First-principles data

trigonal Mo2C (molybdenum hemicarbide) (P-31m, trigonal) by r²SCAN → superconducting temperature at other mu star (0.10) 18 K, superconducting temperature at other mu star (0.16) 13 K
orthorhombic CuPt2Sr2 (Immm, orthorhombic) by r²SCAN → superconducting temperature at other mu star (0.10) 0.00 K, superconducting temperature at other mu star (0.16) 0.00 K
ZrI3 (P63/mcm) by PBEsol+SOC → superconducting temperature at other mu star (0.10) 0.50 K, superconducting temperature at other mu star (0.16) 0.11 K
tetragonal CoLaGe3 (I4mm, tetragonal) by r²SCAN → superconducting temperature at other mu star (0.10) 0.00 K, superconducting temperature at other mu star (0.16) 0.00 K